DFT results

We ran r2SCAN on Mg3MoN4 [Pmn21] and found that its electron-phonon contribution to the band gap temperature coefficient at room temperature (fixed lattice) is -0.55 meV/K, its constant-volume zero-point band-gap renormalisation is -416 meV and its fixed-lattice el-ph ΔEg(300 K) including ZPR is -507 meV.
We ran r2SCAN+rVV10 on CsC2N2I3 [Pmmn] and found that its calculated energy band gap is 3.64 eV.
We ran r2SCAN+rVV10 on Fm-3m Li2Te(111) on Pm-3m PbTiO3(100) and found that its work of separation W_sep is 0.974 J/m^2, its shortest nearest-neighbour distance across the interface is 2.05 angstrom and its dipole potential step across the interface is 0.0968 eV.
When VFe8 [I4/mmm] is calculated with r2SCAN, the μ_0M_s is 1.96 T and the degree of spin polarisation at the Fermi energy is -35 %.